Simulation summary

r2SCAN+D4 gives karelianite (V₂O₃) a cell volume (hexagonal axes, Z = 6) of 294.9 Å³.
r2SCAN gives Ca₂Mg₂SiGe in #8 a cell volume V of 1101 Å³, a number of formula units Z of 8 and a volume per atom of 22.94 Å³.
r2SCAN predicts that LiSr4Ta2NbO12 in I4/mmm has a unit cell volume of 521.8 Å³, a number of formula units Z of 2 and a volume per atom of 13.04 Å³.
GFN1-xTB (tight binding) predicts that AlB₅N₆ in #38 (remark: doubtful: it relaxed to a cell whose proportions differ from the given one's by over 8%) has a unit cell volume (24 atoms) of 262.7 Å³.
r2SCAN+SOC gives Ta₂W₅ in #166 a unit cell volume (hexagonal axes, 21 atoms) of 344.4 Å³.
PBEsol gives CoBC in #187 a volume of the unit cell of 22.59 Å³ and a number of atoms in the cell of 3.
PBE+D3(BJ) predicts that ZrMoS₄ in #187 has a cell volume V (6 atoms) of 115.8 Å³.
PBEsol predicts that InAuSb in #216 has a volume of the unit cell (12 atoms) of 295.6 Å³.
PET-OMat-S (machine-learned potential) gives Cd₂Ge₂SSeTe₂ in #25 a cell volume V of 217.4 Å³ and a number of formula units Z of 1.
r2SCAN gives Al₂Si₂O₇ in #12 a unit cell volume (Z = 2) of 215.0 Å³.
r2SCAN predicts that LaPdIn₄ in #63 has a cell volume (Z = 4) of 579.1 Å³.
optPBE-vdW predicts that VP in #109 has a conventional cell volume of 108.2 Å³, a number of formula units Z of 4 and a volume per atom of 13.53 Å³.
r2SCAN predicts that Ti₃Mn₄AlH in #119 has a unit cell volume of 242.3 Å³ and a number of atoms in the cell of 18.
r2SCAN gives Sr3Cd2SnGe in Imm2 a unit-cell volume (14 atoms) of 449.4 Å³.
MACE-MPA-0 (machine-learned potential) gives HfTiSiGe in #11 a conventional cell volume (8 atoms) of 132.5 Å³.
PET-OMat-S (machine-learned potential) predicts that CrVO4 in Cmmm has a volume of the conventional unit cell (12 atoms) of 122.8 Å³.
HSE06 gives LaTi2PdRh in I4mm a unit cell volume (Z = 2) of 202.4 Å³.
r2SCAN predicts that V₅S₄ in #87 has a cell volume (Z = 2) of 252.5 Å³.
PBEsol gives CrRu₃Al₂ in #65 a unit cell volume (12 atoms) of 155.2 Å³ and a volume per atom of 12.93 Å³.
MS-PBEl gives Hf₃Ni₂Cu in #123 a volume of the conventional unit cell (6 atoms) of 95.32 Å³.
r2SCAN+rVV10 gives Zn₂Be₅Mn₃S₁₀ in #156 a volume of the unit cell (Z = 1) of 342.8 Å³.
PBEsol gives In₄SbPBi₂ in #82 a volume of the conventional unit cell of 536.0 Å³, a number of atoms in the cell of 16 and a volume per atom of 33.50 Å³.
r2SCAN predicts that Cd₄Sn₃ in #166 has a cell volume (hexagonal axes) of 525.0 Å³, a number of atoms in the cell of 21 and a volume per atom of 25.00 Å³.
r2SCAN predicts that Au₂Sn₃Pb in #132 has a cell volume V (Z = 2) of 312.2 Å³ and a volume per atom of 26.02 Å³.
r2SCAN gives Ag₂AuIn in #156 a unit-cell volume of 75.36 Å³ and a number of atoms in the cell of 4.
PBEsol predicts that In₃PAs₂ in #20 has a unit cell volume (24 atoms) of 650.6 Å³.
LDA gives Tl2Ga2Se3Te in R3m a volume of the conventional unit cell (hexagonal axes, 24 atoms) of 667.4 Å³ and a volume per atom of 27.81 Å³.
WC gives Ga2SeSTe in Cc a conventional cell volume of 535.6 Å³ and a number of atoms in the cell of 20.
PBE0 gives CsYRuH₆ in #216 a unit cell volume of 456.1 Å³ and a number of atoms in the cell of 36.
MACE-MPA-0 (machine-learned potential) predicts that PdSn in #191 has a unit cell volume of 126.8 Å³ and a number of atoms in the cell of 6.
HSE06+D3 gives SiBr₃ in #148 a unit cell volume (hexagonal axes, 24 atoms) of 880.7 Å³.
PBEsol gives Ag₅Te₂S in #15 a conventional cell volume of 763.0 Å³ and a number of formula units Z of 4.